First-principles data

DFT (r2SCAN) run on tetragonal LaVO4 in I41/amd finished: unit cell volume = 364.8 Å³, number of atoms in the cell = 24
PBE+D3(BJ) run on hexagonal MoSnSe2S2 in P-6m2 finished: cell volume V = 123.7 Å³, number of formula units Z = 1
DFT (r2SCAN) run on rhombohedral Co9Nb2Sc in R-3m finished: unit-cell volume (hexagonal axes) = 463.3 Å³, number of formula units Z = 3
WC run on MgCdZn2Te4 in P3m1 finished: unit cell volume = 251.5 Å³, number of atoms in the cell = 8
r²SCAN+rVV10 run on GaN finished: unit-cell volume = 45.20 Å³, number of atoms in the cell = 4
MACE-MPA-0 (machine-learned potential) run on monoclinic AlGaPBi in Cc finished: unit cell volume = 420.1 Å³, number of formula units Z = 4, volume per atom = 26.26 Å³
DFT-PBE run on hexagonal NaCl in P63/mmc finished: cell volume V = 94.04 Å³, number of atoms in the cell = 4
DFT (r2SCAN) run on rhombohedral ScNaS2 in R-3m finished: unit cell volume (hexagonal axes, 12 atoms) = 241.1 Å³, volume per atom = 20.09 Å³
DFT (r2SCAN) run on tetragonal CuV in P4/nmm finished: unit-cell volume = 453.2 Å³, number of atoms in the cell = 36
DFT (r2SCAN) run on tetragonal GaNb2AlSb2 in P-4m2 finished: conventional cell volume = 116.6 Å³, number of formula units Z = 1
hybrid DFT (HSE06) run on Al3B2Sb5 in I-4m2 finished: unit cell volume (Z = 2) = 487.8 Å³, volume per atom = 24.39 Å³
PET-MAD-S 1.6 (machine-learned potential) run on rhombohedral CdLaPS in R-3m finished: unit cell volume (hexagonal axes, Z = 6) = 604.0 Å³
PET-MAD-S 1.6 (machine-learned potential) run on monoclinic PbHf2Si3N8 in C2 finished: unit-cell volume = 335.3 Å³, number of formula units Z = 2, volume per atom = 11.98 Å³
DFT-PBE run on cubic GaZr2Hf in Fm-3m finished: unit-cell volume (16 atoms) = 328.7 Å³
r²SCAN+rVV10 run on triclinic NiK4Sb2S8 in P-1 finished: conventional cell volume = 411.8 Å³, number of formula units Z = 1
PBE+U run on Ni2PbSb3O8 in Ama2 finished: cell volume = 884.8 Å³, number of atoms in the cell = 56